Calculated properties

formula; functional; shortest distance across [Å]; interface dipole [eV]
R-3m PtCoO2(0001) on P4/nmm PrSF(001); r2SCAN+rVV10; 2.26; 0.421
Im-3m Fe(110) on R-3c Al2O3(0001), fit 2; r2SCAN+rVV10; 2.23; 1.14